Calculated properties

YAgZnAl (space group F-43m) was studied in r2SCAN, where its D(E_F) equals 0.26 per eV per atom.
Within r²SCAN + spin-orbit coupling, Cs3Hg2MnCl9 (space group R-3m) is found to have an anisotropy constant K of 0.026 MJ/m³ and a magnetocrystalline anisotropy energy of 0.070 meV per magnetic atom.
Within r2SCAN, LaPt2Si2 (space group P21/c) is found to have a La 5d partial density of states at the Fermi level per eV per La atom of 0.59, a La 4f partial density of states at the Fermi level per eV per La atom of 0.072, a Pt 5d partial density of states at the Fermi level per eV per Pt atom of 0.20 and a Si 3p partial density of states at the Fermi level per eV per Si atom of 0.30.
GdMn4Al8 (space group I4/mmm) was studied in r2SCAN, where its nearest-neighbour bond length d(Mn–Al) equals 2.58 Å and its nearest-neighbour bond length d(Gd–Al) equals 3.03 Å.
Va_{Cd} in CdAl4As4Se (space group R3m) was studied in r²SCAN with HSE06 band edges (remark: further charges may be stable), where its emission FWHM at 300 K for electron capture in charge state -1 equals 0.36 eV.
Within r²SCAN+rVV10, Cd5Ga2Se8 (space group I-4m2) is found to have a hole effective mass in the ab plane of 0.92 m_e and an effective mass of holes in the c direction of 0.91 m_e.
Al2N (space group R-3m) was studied in HSE06+D3(BJ), where its lowest optical phonon frequency at Γ (imaginary shown as negative) equals 106.8 1/cm.
Nd2Fe15Co2 (space group R-3m) was studied in r2SCAN (remark: 4f levels left out), where its calculated electronic band gap equals 0.00 eV.
CaCu2S2 (space group I41/amd) was studied in r2SCAN, where its volume per atom equals 19.7 Å³/atom.
CeNiSb2 (space group P21/m) was studied in r2SCAN, where its Ce 5d partial density of states at the Fermi level per eV per Ce atom equals 0.44, its Ce 4f partial density of states at the Fermi level per eV per Ce atom equals 1.03, its Ni 3d partial density of states at the Fermi level per eV per Ni atom equals 0.69, its Sb 5s partial density of states at the Fermi level per eV per Sb atom equals 0.023 and its Sb 5p partial density of states at the Fermi level per eV per Sb atom equals 0.32.
Within r2SCAN, hexagonal YbCu5 (space group P6/mmm) is found to have an average Bader volume of Yb of 15.8 Å^3 and an average Bader volume of Cu of 14.2 Å^3.
Ti2Nb2GaC3 (space group P63/mmc) was studied in r2SCAN, where its ε_2^inter(0.5 eV) equals 37, its ε_2^inter(0.75 eV) equals 32, its ε_2^inter(1 eV) equals 40, its ε_2^inter(1.25 eV) equals 36, its ε_2^inter(1.5 eV) equals 31 and its ε_2^inter(2 eV) equals 29.
Within r2SCAN, Ni2MnGa (space group I4/mmm) is found to have a calculated electronic band gap of 0.00 eV. Measurements on Ni2MnGa (phase not stated) find a band gap of 0 eV (metallic, no gap).
Within r2SCAN, Sr4PbO5 (space group I4) is found to have an electron effective mass m_n* (density of states) of 1.3 m_e, a N_c at 300 K of 3.8e+19 cm⁻³, an energy separation to the next conduction band of 0.57 eV, a valence-band hole effective mass of 0.92 m_e, a density-of-states mass m_d* for holes of 5.5 m_e and a N_v at 300 K of 3.3e+20 cm⁻³.
Within r²SCAN+rVV10, C8H9I3O2Te (space group P-1) is found to have an electron effective mass m_n* (density of states) of 4.0 m_e, a N_c at 300 K of 2e+20 cm⁻³, an energy separation to the next conduction band of 0.09 eV, a valence-band hole effective mass of 1.3 m_e, a density-of-states mass m_d* for holes of 3.0 m_e and a N_v at 300 K of 1.3e+20 cm⁻³.
Within r2SCAN, Ti2Pd3Zn (space group P4mm) is found to have a ħω_p (intraband, unscreened) of 3.19 eV, a lowest unscreened intraband plasma energy over electric-field directions of 2.22 eV, a lowest plasmon energy ħω_pl of 11.42 eV, a solar absorptance at zero transmittance of 49 %, a light transmittance τ_v of a 10 nm layer of 25 % and a spectral extent of optical hyperbolicity of 0.00 eV.